Calculations on the (010) facet of MgBe2Se3 in Cc (MgBeSe-terminated, with Se beneath) with r2SCAN meta-GGA yield an isotropic surface stress f (tensile positive) of 0.2 N/m. Calculations on the (10-10) surface of Hf2TlC in P63/mmc (ending in Tl (out of Hf2Tl) over 2 Hf (out of Hf2Tl) and 2 C) with r2SCAN meta-GGA yield an isotropic surface stress f (tensile positive) of 1.7 N/m.